First-principles data

According to PBEsol, Zn7BaO8 (space group P3m1) has a volume of the conventional unit cell (16 atoms) of 208.7 Å³ and a volume per atom of 13.04 Å³.

At the EAM (force field) level, L11 PtCo (space group R-3m) shows a volume of the conventional unit cell (hexagonal axes) of 77.46 Å³, a number of formula units Z of 3 and a volume per atom of 12.91 Å³.

At the r2SCAN+rVV10 level, Sr5Te2S3 (space group P-3m1) shows a cell volume of 309.9 Å³ and a number of formula units Z of 1.

At the r2SCAN+rVV10 level, Sb2AsSe (space group Cm) shows a unit cell volume of 208.4 Å³ and a number of atoms in the cell of 8.

At the r2SCAN+rVV10 level, C6H18Cr2N12 (space group R-3) shows a cell volume V (hexagonal axes) of 1141 Å³ and a number of atoms in the cell of 114.

At the PET-OMat-S (machine-learned potential) level, GaAl3BAs5 (space group R3m) shows a cell volume (hexagonal axes) of 651.0 Å³ and a number of atoms in the cell of 30.

At the PBEsol level, NaCl-type lithium hydride shows a cell volume V of 62.76 Å³, a number of atoms in the cell of 8 and a volume per atom of 7.846 Å³.

At the MS0 level, PdPt5 (space group Cmmm) shows a cell volume (12 atoms) of 175.8 Å³.

At the r2SCAN+SOC level, TiVC (space group I-42d) shows a cell volume of 287.9 Å³ and a number of formula units Z of 8.

According to PBEsol, Cu4Zn2Pt (space group I4/mmm) has a cell volume V (Z = 2) of 192.4 Å³ and a volume per atom of 13.74 Å³.

According to PET-OMat-S (machine-learned potential), CuBaGe3 (space group I4mm) has a volume of the unit cell (Z = 2) of 218.4 Å³ and a volume per atom of 21.84 Å³.

According to PBEsol, BaAs2 (space group P6/mmm) has a cell volume V of 82.90 Å³ and a number of formula units Z of 1.

At the r2SCAN level, Th2RuB10 (space group Pbam) shows a unit-cell volume (26 atoms) of 275.6 Å³.

At the rev-vdW-DF2 level, HfSnO4 (space group Cmmm) shows a cell volume V of 151.1 Å³ and a number of atoms in the cell of 12.

At the r2SCAN+D3(BJ) level, VHf2C2 (space group R-3m) shows a cell volume V (hexagonal axes, Z = 3) of 196.0 Å³.

At the PBE level, zinc-blende cadmium selenide shows a unit cell volume of 240.4 Å³ and a number of atoms in the cell of 8.